First-principles data

DFT-PBE predicts that Heusler AlHfPd2 in Fm-3m has a unit cell volume (Z = 4) of 266.2 Å³ and a volume per atom of 16.64 Å³.
MACE-MPA-0+D3(BJ) (machine-learned potential) predicts that N2SiZn in R3m has a unit cell volume (hexagonal axes, 12 atoms) of 127.1 Å³.